DFT results

Compound	Symmetry	Theory	Mean lattice thermal conductivity at 300 K [W/(m K)]	Lattice thermal conductivity across the c axis at 300 K [W/(m K)]	Lattice thermal conductivity along the c axis at 300 K [W/(m K)]	Mean lattice thermal conductivity at 300 K with a single isotope of each element [W/(m K)]	experimental value
rhombohedral Pb6SnTe7	No. 166	r2SCAN	0.806	0.784	0.850	0.807	-
tetragonal strontium sulfate	No. 141	PET-OMat-S (machine-learned potential)	4.596	3.122	7.543	4.711	SrSO4 (celestite, Pnma): thermal conductivity 1.88 W/(m K) (single crystal, 273 K, crystal orientation unknown)